Simulation summary

Calculations on orthorhombic UWO5 (P222_1) with r2SCAN+U yield a mean electron mass of 10.00 m_e. With r2SCAN+rVV10, we obtain for triclinic C11H14N2OS (P-1) a mean electron mass of 15.00 m_e. With SG4, we obtain for triclinic Li2ZnBr2I2 (P1) (+2% strain along [010], no Poisson relaxation) a mean electron mass of 0.39 m_e. Calculations on tetragonal NaNbO3 (P4mm) (+3.6% [001]/[110] shear strain) with DFT (LDA) yield a mean electron mass of 0.44 m_e. Calculations on triclinic C22H28N6O8Zn (P-1) with r2SCAN+rVV10 yield a mean electron mass of 4.00 m_e. Calculations on H9Si3N (P-1) with r2SCAN+rVV10 yield a mean electron mass of 0.71 m_e. Calculations on rhombohedral Al4C3 with DFT (r2SCAN) yield a mean electron mass of 0.38 m_e. With DFT (r2SCAN), we obtain for monoclinic Rb2KHoF6 (P2_1/c) a mean electron mass of 0.54 m_e.